First-principles data

compound & symmetry & case & theory & remark & total energy minus that of the P$\bar{3}$m1 configuration in which 33% of pairs are unlike [meV/atom] \\
\hline
Y$_{3}$As$_{2}$Bi & P$\bar{3}$m1, #164 & ordering with P$\bar{3}$m1 symmetry, 17% of pairs unlike & MS-PBEl & doubtful: it includes the strain energy of another functional's geometry & -1.671 \\